DFT results

## Sn3As4 (#215), negative charge carriers (e⁻)
HSE06+SOC results
Seebeck coefficient at 300 K (doping 1e+18 per cm³): -408 μV/K
Seebeck coefficient at 300 K (doping 1e+19 per cm³): -232 μV/K
Seebeck coefficient at 300 K (doping 1e+20 per cm³): -93 μV/K
Seebeck coefficient at 300 K (doping 1e+21 per cm³): -34 μV/K

## Ag2SiS3 (P21/c), electrons
r2SCAN+SOC results
Seebeck coefficient at 300 K (doping 1e+18 per cm³): -327 μV/K
Seebeck coefficient at 300 K (doping 1e+19 per cm³): -147 μV/K
Seebeck coefficient at 300 K (doping 1e+20 per cm³): -40 μV/K

## α-BaHf(PO4)2, holes in the valence band
r2SCAN+SOC results
Seebeck coefficient at 300 K (doping 1e+18 per cm³): 727 μV/K
Seebeck coefficient at 300 K (doping 1e+19 per cm³): 529 μV/K
Seebeck coefficient at 300 K (doping 1e+20 per cm³): 331 μV/K
Seebeck coefficient at 300 K (doping 1e+21 per cm³): 138 μV/K

## ordered Bi2Te0.5S2.5 (#12), negative charge carriers (e⁻)
HSE06+SOC results
Seebeck coefficient at 300 K (doping 1e+18 per cm³): -383 μV/K
Seebeck coefficient at 300 K (doping 1e+19 per cm³): -206 μV/K
Seebeck coefficient at 300 K (doping 1e+20 per cm³): -64 μV/K

## ZrPdSn (F-43m), electrons
r2SCAN+SOC results
remark: The undoped crystal's own electrons and holes change the coefficient by 10 μV/K or more up to 10¹⁸ per cm³ at 600 K and up to 10¹⁹ at 900 K, and the second set's often at heavier doping and lower temperature too. Those values hang on the gap, and on giving electrons and holes the same relaxation time. HSE06 gives these bands a gap of 0.63 eV
Seebeck coefficient at 300 K (doping 1e+18 per cm³): -549 μV/K
Seebeck coefficient at 300 K (doping 1e+19 per cm³): -352 μV/K
Seebeck coefficient at 300 K (doping 1e+20 per cm³): -166 μV/K
Seebeck coefficient at 300 K (doping 1e+21 per cm³): -46 μV/K

## inverse spinel magnesium orthostannate (#74), holes in the valence band
r2SCAN+SOC results
Seebeck coefficient at 300 K (doping 1e+18 per cm³): 807 μV/K
Seebeck coefficient at 300 K (doping 1e+19 per cm³): 608 μV/K
Seebeck coefficient at 300 K (doping 1e+20 per cm³): 410 μV/K
Seebeck coefficient at 300 K (doping 1e+21 per cm³): 211 μV/K

## Na2Zn2O3 (#14), holes in the valence band
HSE06+SOC results
Seebeck coefficient at 300 K (doping 1e+18 per cm³): 524 μV/K
Seebeck coefficient at 300 K (doping 1e+19 per cm³): 329 μV/K
Seebeck coefficient at 300 K (doping 1e+20 per cm³): 161 μV/K
Seebeck coefficient at 300 K (doping 1e+21 per cm³): 78 μV/K

## BaZn(CO3)2 (#148), holes in the valence band
r2SCAN+SOC results
remark: The holes are so heavy that they may hop rather than move in bands, which the calculation assumes
Seebeck coefficient at 300 K (doping 1e+18 per cm³): 845 μV/K
Seebeck coefficient at 300 K (doping 1e+19 per cm³): 647 μV/K
Seebeck coefficient at 300 K (doping 1e+20 per cm³): 448 μV/K
Seebeck coefficient at 300 K (doping 1e+21 per cm³): 250 μV/K

## hexagonal lanthanum oxide, holes in the valence band
HSE06+SOC results
Seebeck coefficient at 300 K (doping 1e+18 per cm³): 769 μV/K
Seebeck coefficient at 300 K (doping 1e+19 per cm³): 571 μV/K
Seebeck coefficient at 300 K (doping 1e+20 per cm³): 373 μV/K
Seebeck coefficient at 300 K (doping 1e+21 per cm³): 180 μV/K

## orthorhombic dicalcium silicide, negative charge carriers (e⁻)
r2SCAN+SOC results
remark: The undoped crystal's own electrons and holes change the coefficient by 10 μV/K or more up to 10¹⁸ per cm³ at 600 K and up to 10¹⁹ at 900 K, and the second set's often at heavier doping and lower temperature too. Those values hang on the gap, and on giving electrons and holes the same relaxation time. r2SCAN usually makes a gap too narrow. HSE06 gives these bands a gap of 0.71 eV
Seebeck coefficient at 300 K (doping 1e+18 per cm³): -371 μV/K
Seebeck coefficient at 300 K (doping 1e+19 per cm³): -184 μV/K
Seebeck coefficient at 300 K (doping 1e+20 per cm³): -76 μV/K
Seebeck coefficient at 300 K (doping 1e+21 per cm³): -36 μV/K